Computed values

Compound; Space group; expt.; Method; Result
ScPd2In2; P-3m1; -; r²SCAN; "modulus of rigidity 44.2 GPa; modulus of elasticity 117 GPa; Poisson's coefficient ν 0.32; D_calc 8.13 g/cc; bulk modulus B 106 GPa; elastic anisotropy (universal index) 0.27"
La2RuRh3Sb4; P-4m2; -; r²SCAN; "modulus of rigidity 46.6 GPa; modulus of elasticity 125 GPa; Poisson's coefficient ν 0.34; D_calc 9.00 g/cc; bulk modulus B 126 GPa; elastic anisotropy (universal index) 0.13"
Cd5OS4; I-4m2; -; r²SCAN; "modulus of rigidity 16.3 GPa; modulus of elasticity 45.3 GPa; Poisson's coefficient ν 0.39; D_calc 5.07 g/cc; bulk modulus B 66.1 GPa; elastic anisotropy (universal index) 1.4"
beta-GaO(OH); -; GaO(OH) (orthorhombic, Pnma): density = 5.2 g/cm³; r²SCAN; "modulus of rigidity 101 GPa; modulus of elasticity 249 GPa; Poisson's coefficient ν 0.23; D_calc 5.41 g/cc; bulk modulus B 150 GPa; elastic anisotropy (universal index) 0.22"
Rh2PtZn4; I4/mmm; -; r²SCAN; "modulus of rigidity 74.0 GPa; modulus of elasticity 193 GPa; Poisson's coefficient ν 0.30; D_calc 10.5 g/cc; bulk modulus B 164 GPa; elastic anisotropy (universal index) 0.45"
BaNpO4; Pbcm; -; r2SCAN+rVV10; "modulus of rigidity 41 GPa; modulus of elasticity 108 GPa"
Y2Zn7Al; P-4m2; -; r²SCAN; "modulus of rigidity 37.0 GPa; modulus of elasticity 97.0 GPa; Poisson's coefficient ν 0.31; D_calc 6.19 g/cc; bulk modulus B 85.8 GPa; elastic anisotropy (universal index) 0.87"